Q: What does r2SCAN meta-GGA give for the (11-21) face of AgSiY in P-62m, no. 189 (AgSi termination above Y and, on the other side, 2 Si termination above 2 Y)?
A: The average surface energy is 1.28 J/m² and the tensile surface stress averaged over both faces and all in-plane directions is 1.0 N/m.

Q: What does r2SCAN meta-GGA give for CoTaB metallic glass (atomic ratio Co:Ta:B = 75:20:5) (remark: a learned potential made the glass)?
A: The mass density ρ_m is 11.212 g/cc, the average number of nearest neighbors per atom is 12.26, the average nearest-neighbor bond length is 2.568 Å and the E_form is 0.046 eV per atom.

Q: What does r2SCAN meta-GGA give for Ag2K3NaP2 in Pm, no. 6?
A: The r²SCAN energy gap without spin-orbit interaction is 1.31 eV.

Q: What does r2SCAN meta-GGA give for Na3BN2 in P21/c (at 300 K)?
A: The κ_L,a is 2.7 W/(m K), the κ_L,b is 2.3 W/(m K) and the κ_ph ∥ c is 2.7 W/(m K).

Task: estimate the r2SCAN meta-GGA result for AgInLaSr in F-43m, no. 216.
Answer: D(E_F) 0.82 per eV per atom

Q: What does r2SCAN meta-GGA give for GaN4Zr6 in Cmcm, no. 63?
A: The N 2p orbital occupancy per atom is 4.1 and the N 2p-band center vs. E_F (occupied states) is -5.22 eV.

Q: What does r2SCAN meta-GGA give for Cu3Ni in R-3m, no. 166?
A: The Weiss temperature θ_W is 83 K.

Q: What does r2SCAN+U, scaled to measurement give for LiZn2GaSe4 in I-42m?
A: The r²SCAN+U emission energy E_em of Mn²⁺ is 2.13 eV.

Task: estimate the r2SCAN meta-GGA result for Ni2SiZr2 in C2/c, no. 15.
Answer: calculated energy gap 0.00 eV

Task: estimate the HSE06 hybrid DFT result for AgHg3SbO6 in R-3c.
Answer: optical dielectric constant 4.36, index of refraction (n) 2.09, optical anisotropy Δn 0.125, reflectance in the transparent region below the gap 0.124 and electronic dipole polarizability 21.4 Å³ per formula unit

Q: What does r2SCAN meta-GGA give for Sc2MnPt3Si4 in P-4m2?
A: The shear modulus of elasticity is 59.3 GPa, the Young's modulus (Y) is 158 GPa, the Poisson ratio is 0.33, the mass per unit volume is 8.73 g/cc, the modulus of hydrostatic compression is 152 GPa and the universal elastic anisotropy (A_U) is 0.20.

Task: estimate the r2SCAN with HSE06 band edges result for Zr on Ag's site in Ag2Zr(SeO3)2F2 in Cmce (site 8d at 0.22 0 0) (remark: further charges may be stable).
Answer: N_unpaired (q = +3) 0.00, N_unpaired (q = +2) 1 and N_unpaired (q = +1) 0.00

Q: What does r2SCAN meta-GGA give for Ag3La3Y2 in Immm, no. 71?
A: The second-order elastic constant C44 is 12.2 GPa, the second-order elastic constant C55 is 24.3 GPa and the second-order elastic constant C66 is 27.6 GPa.

Task: estimate the r2SCAN meta-GGA result for N5Ta4 in I4/m, no. 87.
Answer: a-axis thermal pressure coefficient at room temperature 5.2 MPa/K, temperature derivative of thermal pressure in the b direction at room temperature 5.2 MPa/K and compressive thermal stress along c per unit temperature rise in a fixed cell at room temperature 4.3 MPa/K

Task: estimate the r2SCAN+rVV10 result for CsRb2Se4V in I-42m, no. 121.
Answer: hull distance 72 meV atom⁻¹, crystal binding energy relative to isolated atoms 3.49 eV per atom and mass per unit volume 3.95 g/cc

Task: estimate the HSE06 with spin–orbit coupling result for valence-band holes in Ca3Ga2P4 in C2/c, no. 15.
Answer: S (600 K, doping 1e+18 cm⁻³) 465 μV K⁻¹, S (600 K, doping 1e+19 cm⁻³) 271 μV K⁻¹ and S (600 K, doping 1e+20 cm⁻³) 113 μV K⁻¹

Task: estimate the r2SCAN shifted to the HSE06 gap result for orthorhombic AgF2.
Answer: calculated onset energy in excess of the band gap E_g 0.10 eV, direct absorption edge (α = 10 μm⁻¹) 2.71 eV, linear absorption coefficient (direct transitions, 589 nm) 0.00 per μm and theoretical maximum power conversion efficiency of a 0.5 μm thick solar cell from direct absorption 8.8 %

Task: estimate the r2SCAN+U and HSE06 result for perovskite CrO3Sc.
Answer: maximum polar LO phonon wavenumber 798 1/cm

Q: What does r2SCAN+U give for CaF5V in C2/c, no. 15?
A: The pressure derivative of the highest mode frequency is 9.8 cm-1/GPa, the Grüneisen constant of the highest-frequency vibration is 1.31, the minimum mode Grüneisen parameter for frequencies at or above 50 cm-1 is -5.5 and the volumetric elastic modulus is 81 GPa.

Task: estimate the r2SCAN meta-GGA result for Ag5Cu in Cmmm, no. 65 ((001) biaxial strain, ε = -3%).
Answer: cell length a 3.906 Å, b-axis lattice constant 11.69 Å, c 4.229 Å, mass per unit volume 10.37 g/cc, average nearest-neighbour interatomic distance 2.726 Å and shortest bond length from Cu to its first coordination sphere 2.711 Å

Task: estimate the HSE06 hybrid DFT result for Ce2Li3Se6Zr in C2/m, no. 12.
Answer: calculated energy gap 0.46 eV

Task: estimate the r2SCAN+rVV10 result for Br6GdTl3 in C2, no. 5.
Answer: Gd magnetic moment 6.97 μ_B

Q: What does r2SCAN+rVV10 give for C7H6ClNS in P-1, no. 2?
A: The second-order elastic constant C45 is 2.3 GPa, the second-order elastic constant C46 is 1.3 GPa and the second-order elastic constant C56 is -0.7 GPa.

Q: What does mBJ give for Au3NbTe4 in P-43m, no. 215?
A: The hole conductivity effective mass (directional harmonic mean) is 0.352 m0.

Q: What does DFT-LDA give for BiIn4Sb2Se in I-42m, no. 121 ((100) biaxial strain, ε = +2%)?
A: The minimum optical phonon frequency ω_min at the Γ point (imaginary modes negative) is 32.66 1/cm.

Q: What does r2SCAN meta-GGA give for NbPd2 in Immm, no. 71?
A: The mass per unit volume is 10.87 g/cc, the average nearest-neighbour interatomic distance is 2.796 Å, the cell length a is 2.827 Å, the b-axis lattice constant is 3.928 Å, the c is 8.415 Å and the ⟨d_NN⟩ (Nb site, 12-fold coordination) is 2.803 Å.

Task: estimate the RPA@r2SCAN result for NiGeO3 in R-3.
Answer: enthalpy of formation -1.59 eV per atom

Task: estimate the r2SCAN meta-GGA result for CaRu2GaP in I4mm.
Answer: mean Ca Bader volume 13.1 Å³, mean Ru Bader volume 19.2 Å³, mean Ga Bader volume 16.0 Å³ and mean P Bader volume 17.6 Å³

Q: What does HSE06 with spin–orbit coupling give for valence-band holes in AlBaO5Ta in C2/c, no. 15?
A: The S (900 K, doping 1e+18 cm⁻³) is 817 μV K⁻¹, the S (900 K, doping 1e+19 cm⁻³) is 618 μV K⁻¹, the S (900 K, doping 1e+20 cm⁻³) is 420 μV K⁻¹ and the S (900 K, doping 1e+21 cm⁻³) is 223 μV K⁻¹.

Task: estimate the HISS+SOC result for TaPd2Al in P4/mmm (+2% biaxial strain in the (001) plane, other dimensions held).
Answer: minimum optical phonon frequency ω_min at the Γ point (imaginary modes negative) 110.0 1/cm

Task: estimate the r2SCAN meta-GGA result for AgO2Pd in P2/m, no. 10.
Answer: enthalpy of formation -0.44 eV per atom

Task: estimate the r2SCAN+rVV10 result for Cu2Al2Te3Se in C2 (at 600 K).
Answer: a-axis lattice thermal conductivity of a single 100 nm grain 2.0 W/(m K), phonon thermal conductivity in the b direction inside one 100 nm grain 2.0 W/(m K) and single-grain lattice thermal conductivity κ_l (c axis, 100 nm grain) 2.1 W/(m K)